Ni10ZrSc in Pmmm, No. 47 by r²SCAN → ρλ figure of merit along the worst transport axis 13.9 ×10⁻¹⁶ Ω m², current spin polarization 13 %
SrZn2Al in Pnma by r²SCAN → ρλ figure of merit along the worst transport axis 30.1 ×10⁻¹⁶ Ω m²
Pd6BaAs2 in P4/mmm, No. 123 by r²SCAN → ρλ figure of merit along the worst transport axis 27.6 ×10⁻¹⁶ Ω m²
AuSc4GeO in Cmcm, No. 63 by r²SCAN → ρλ figure of merit along the worst transport axis 62.3 ×10⁻¹⁶ Ω m²
Cu4Au3In in Pmma by r²SCAN → ρλ figure of merit along the worst transport axis 11.6 ×10⁻¹⁶ Ω m²
ZrNb4Mo in C2/m by r²SCAN → ρλ figure of merit along the worst transport axis 9.34 ×10⁻¹⁶ Ω m²
Ca3Pd8Cu in R3m by r²SCAN → ρλ figure of merit along the worst transport axis 19.8 ×10⁻¹⁶ Ω m²
Pt2BaB in Ima2, No. 46 by r²SCAN → ρλ figure of merit along the worst transport axis 33.2 ×10⁻¹⁶ Ω m²
Rh6CaAs4 in P-6m2, No. 187 by r²SCAN → ρλ figure of merit along the worst transport axis 19.1 ×10⁻¹⁶ Ω m²
RhZrP in P21/m, No. 11 by r²SCAN → ρλ figure of merit along the worst transport axis 61.5 ×10⁻¹⁶ Ω m²
TiMo7 in P4/mmm by r²SCAN → ρλ figure of merit along the worst transport axis 9.03 ×10⁻¹⁶ Ω m²
PtPd2Se4 in Imma, No. 74 by r²SCAN → ρλ figure of merit along the worst transport axis 38.8 ×10⁻¹⁶ Ω m²
NiSi2P3 in Imm2 by r²SCAN → ρλ figure of merit along the worst transport axis 66.9 ×10⁻¹⁶ Ω m²
Fe5VNb2B2 in P4/mbm, No. 127 by r²SCAN → ρλ figure of merit along the worst transport axis 58.5 ×10⁻¹⁶ Ω m², current spin polarization 3 %
LaRuIrB2 in I-4m2 by r²SCAN → ρλ figure of merit along the worst transport axis 34.7 ×10⁻¹⁶ Ω m²
Zn2Mg3 in Immm, No. 71 by r²SCAN → ρλ figure of merit along the worst transport axis 16.8 ×10⁻¹⁶ Ω m²
SrRhPdGe2 in P4/nmm by r²SCAN → ρλ figure of merit along the worst transport axis 34.8 ×10⁻¹⁶ Ω m²
Pt9FeV2 in P4/mmm, No. 123 by r²SCAN → ρλ figure of merit along the worst transport axis 38.1 ×10⁻¹⁶ Ω m²
Ga2Co3Y in P6/mmm, No. 191 by r²SCAN → ρλ figure of merit along the worst transport axis 34.5 ×10⁻¹⁶ Ω m²
Bi2Ga in P6/mmm, No. 191 by r²SCAN+rVV10 → ρλ figure of merit along the worst transport axis 10.3 ×10⁻¹⁶ Ω m²
Zn4Zr5 in P63/mcm, No. 193 by r²SCAN → ρλ figure of merit along the worst transport axis 31.8 ×10⁻¹⁶ Ω m²
Cu2SeBr3 in C2/m, No. 12 by r²SCAN+rVV10 → ρλ figure of merit along the worst transport axis 454 ×10⁻¹⁶ Ω m², current spin polarization -30 %
Sc4Ge2Sb in I-42d, No. 122 by r²SCAN → ρλ figure of merit along the worst transport axis 43.3 ×10⁻¹⁶ Ω m², current spin polarization 80 %
GaCuLa in Pnma, No. 62 by r²SCAN → ρλ figure of merit along the worst transport axis 26.8 ×10⁻¹⁶ Ω m²